Simulation summary

formula & space group & functional & result \\
\hline
MoRuCu & I4mm & DFT (r2SCAN) & unit cell volume (Z = 2) 82.23 Å³; volume per atom 13.70 Å³ \\
LiCaP & P6$_3$/mmc & r2SCAN+rVV10 & unit cell volume 114.3 Å³; number of formula units Z 2 \\
Li4Tb3DyTe8 & R-3m & r2SCAN+rVV10 & unit cell volume (hexagonal axes, Z = 3) 1366 Å³ \\
EuGa & C2/m & DFT (PBEsol) & unit cell volume 382.3 Å³; number of formula units Z 8; volume per atom 23.90 Å³ \\
Ga4Al3N5AsP & Cm & DFT (r2SCAN) & unit cell volume (28 atoms) 376.3 Å³ \\
Zr$_2$Al & I4/mcm & DFT (r2SCAN) & unit cell volume 252.2 Å³; number of formula units Z 4; volume per atom 21.02 Å³ \\
cubic perovskite PbMoO3 & Pm-3m & DFT (r2SCAN) & unit cell volume 63.93 Å³; number of atoms in the cell 5; volume per atom 12.79 Å³ \\
LuCoC2 & Amm2 & BEEF-vdW & unit cell volume 92.64 Å³; number of atoms in the cell 8 \\
YAg$_2$B$_2$C & I4/mmm & PET-OMat-S (machine-learned potential) & unit cell volume (12 atoms) 165.8 Å³ \\
Ga$_5$P$_4$As & I$\bar{4}$m2 & PET-OMAD-S (machine-learned potential) & unit cell volume 412.0 Å³; number of atoms in the cell 20; volume per atom 20.60 Å³ \\
In$_4$Sn$_5$ & C2/m & DFT (PBEsol) & unit cell volume 469.8 Å³; number of formula units Z 2; volume per atom 26.10 Å³ \\
YbPd$_2$Pb$_2$ & I4/mmm & DFT (r2SCAN) & unit cell volume 247.8 Å³; number of formula units Z 2 \\